| crystal | symmetry | measured | theory | remark | result |
|---|---|---|---|---|---|
| C54 niobium disilicide(101) | Fddd | NbSi2 (P6222): work function 4.19 eV (298 K) | r²SCAN | - | work function Φ 4.98 eV |
| a-Te-Ge (11 at.% Ge, balance Te) | - | - | r2SCAN+rVV10 | a learned potential made the glass; this method failed its lab check; its conductivities tend to be low | thermal conductivity at 600 K from Allen-Feldman theory 0.138 W/mK |